Computed values

crystal & symmetry & theory & result \\
\hline
NiSb₂O₄ & No. 135 & r2SCAN+U & electron mass (in the ab plane) 3.1 m_e; electron mass (along c) 0.40 m_e \\
Tl₂CaPaTe₄ & No. 10 & r2SCAN+rVV10 & electron mass (along b) 2.5 m_e; electron mass (at 11° from c) 9.2 m_e; electron mass (at 11° from the normal to the bc plane) 18 m_e \\
CoMn₂Fe₃(PO₄)₆ & No. 1 & r2SCAN+U & electron mass (at 19° from the normal to the ac plane) 4.5 m_e; electron mass (along a) 8.0 m_e \\
T2-MgAl₂C₂ & - & DFT (r2SCAN) & electron mass (in the ab plane) 0.35 m_e; electron mass (along c) 0.47 m_e \\
KInBr4 & Pnna & r2SCAN+rVV10 & electron mass (along a) 0.45 m_e; electron mass (along b) 0.47 m_e; electron mass (along c) 0.48 m_e \\
NaMg₂In₂Cl₇ & No. 12 & r2SCAN+rVV10 & electron mass (along a) 0.43 m_e; electron mass (along b) 1.2 m_e; electron mass (normal to the ab plane) 4.9 m_e \\
AuAlS₂ & No. 13 & DFT (r2SCAN) & electron mass (at 18° from the normal to the ab plane) 0.16 m_e; electron mass (along b) 0.41 m_e; electron mass (at 18° from a) 0.78 m_e \\
C₉H₉Cl₂N₃O₃S & No. 2 & r2SCAN+rVV10 & electron mass (at 19° from the normal to the bc plane) 5.6 m_e; electron mass (at 13° from [1−10]) 8.3 m_e; electron mass (at 3° from c) 15 m_e \\
C₁₄H₁₃N₃O₃ & No. 9 & r2SCAN+rVV10 & electron mass (at 28° from the normal to the ab plane) 2.9 m_e; electron mass (at 7° from [10−1]) 10 m_e; electron mass (along b) 20 m_e \\
Na₂YScTe₄ & No. 10 & r2SCAN+rVV10 & electron mass (along b) 0.48 m_e; electron mass (at 6° from the normal to the bc plane) 0.64 m_e; electron mass (at 6° from c) 1.0 m_e \\
NpBr₂Cl₂ & No. 65 & r2SCAN+rVV10 & electron mass (along c) 5.4 m_e \\
LaAgTiO4 & P4/nmm & DFT (r2SCAN) & electron mass (in the ab plane) 0.65 m_e; electron mass (along c) 1.7 m_e \\